ZnTi₃N (space group Cmcm), interstitial hydrogen by r2SCAN => Eb of one added H atom 0.61 eV, effective volume of one added hydrogen atom 1.1 Å3, difference in total cell magnetic moment (with minus without one interstitial H atom) 0.00 μ_B